Simulation summary

When the schafarzikite-type NiSb2O4 (100) surface is calculated with r2SCAN+U, the surface energy is 0.5 J/m2. We ran DFT (LDA) on Ga3BP4 in Pmm2, no. 25 and found that its formation energy is -0.3 eV/atom. When neptunium-237 Mössbauer spectra of Np2Sr2O7 in P2_1/m, no. 11 is calculated with DFT-r2SCAN, the mean isomer shift against NpAl2 is -33 mm/s. When electrons in Ca2Hf3O8 in C2/m is calculated with HSE06+SOC, the highest power factor over relaxation time (with a coefficient of at least 100 microvolt per K, 300 K) is 5.0 ×10¹⁰ W/(m K² s) and the highest power factor over relaxation time (with a coefficient of at least 100 microvolt per K, 600 K) is 20 ×10¹⁰ W/(m K² s).